Formula	Space group	System	lab value	Theory	Remark	Result
BaGa4	I4/mmm	-	-	r2SCAN	-	relative increase in electrical resistivity with temperature at 300 K 0.35 % per K; ρ(77 K) 4.0 μΩ cm; lowest 8 nm nanowire resistivity among the three axes at 300 K 41 μΩ cm; 300 K current-weighted mean free path of conduction electrons 10 nm; Drude lifetime τD at T = 300 K 10 fs; Wiedemann–Franz estimate of κe at T = 300 K 34 W/m·K
rhombohedral MgCN2 (01-12)/cubic MgTe2 (100) heterointerface	-	-	-	r2SCAN+rVV10 with HSE06 band edges	-	VBO (MgCN2 − MgTe2) -1.74 eV; CBO (MgCN2 − MgTe2) 1.55 eV
C12H12FNO3	P-1	-	-	r2SCAN+rVV10 shifted to the HSE06 gap	-	principal refractive index at 589 nm (33° from b) 1.52; refractive index for 589 nm light polarised at an angle of 33° to the a-axis 1.86; refractive index for 589 nm light polarised at an angle of 57° to the a-axis 2.27
BiCrSe3	P2_1/m	-	-	r2SCAN+rVV10	may be too low, without LO-TO splitting	highest lattice vibrational frequency 261 1/cm
L12 Fe3Pt	-	-1.2% (110) biaxial strain	-	MACE-MPA-0 (machine-learned potential)	-	strain energy Es 3.227 meV atom⁻¹; avg. in-plane stress (+ = tension) -3.317 GPa
VAl2	I4_1/amd	-	-	r2SCAN	-	average interband ε₂ between 800 and 2500 nm 46
Sc5Zn4Al	P4/mmm	-	-	r2SCAN	-	reflectivity for light of wavelength 450 nm 49 %; reflectivity for light of wavelength 550 nm 52 %; reflectivity for light of wavelength 633 nm 54 %; reflectivity for light of wavelength 650 nm 54 %
W3Mo	Cmmm	-	-	r2SCAN	-	density of states at the Fermi energy 0.41 per eV per atom
Lu2ScCuO6	P-1	-	-	LDA+U	-	calculated smallest valence-to-conduction band gap at the same k-point 0.777 eV
Hf6Ni7Ga16	Fm-3m	-	-	r2SCAN	-	interband ε2 at 0.5 eV 46; interband ε2 at 0.75 eV 29; interband ε2 at 1 eV 34; interband ε2 at 1.25 eV 32; interband ε2 at 1.5 eV 33; interband ε2 at 2 eV 26
BaY2NiO5	Immm	-	-	r2SCAN	-	volumetric mass density 6.15 g/cm3; ΔE vs. competing phases 12 meV atom⁻¹; E_coh per atom 6.29 eV atom⁻¹
LaAs2 (lanthanum diarsenide)	Cmce	-	-	r2SCAN+rVV10	-	free-carrier plasma energy without interband screening 4.69 eV; smallest principal value of unscreened ħω_p 0.78 eV; energy of the lowest-lying plasmon 15.46 eV; solar absorptivity of the opaque material 47 %; visible light transmittance of a 10 nm film 44 %; energy width ΔE of the hyperbolic window 1.43 eV
ZnMn3O(PO4)3	P2_1/m	-	-	r2SCAN+U shifted to the HSE06 gap	-	calculated absorption onset relative to the band gap 0.13 eV; photon energy hν at the 10 per micron onset of direct absorption 2.71 eV; direct absorption coefficient at 589 nm 0.00 per μm; ideal solar cell efficiency for a 0.5 μm thick absorber with direct absorption only 10.5 %
CaZnSn	P6_3/mmc	-	-	HSE06 + spin-orbit coupling	-	Seebeck coefficient S (undoped, DOS scattering, 300 K) 11 uV/K; Seebeck coefficient S (undoped, DOS scattering, 600 K) 42 uV/K; Seebeck coefficient S (undoped, DOS scattering, 900 K) 45 uV/K
interface of Ba0.5Pb0.5Zr0.5Sn0.5O3 with LaLuO3 grown on Ba0.5Pb0.5Zr0.5Sn0.5O3(001)	-	-	-	a dielectric-dependent hybrid + spin-orbit coupling	-	calculated band gap Eg of Ba0.5Pb0.5Zr0.5Sn0.5O3 4.588 eV; calculated band gap Eg of LaLuO3 6.608 eV
Fe6AlSi	P4/mmm	-	Fe3Al0.5Si0.5 (alloy, Fm-3m): saturation moment per atom 1.18 μB (spontaneous magnetisation at 300 K, vibrating sample magnetometer)	r2SCAN-L	-	net spin moment 1.69 μ_B/atom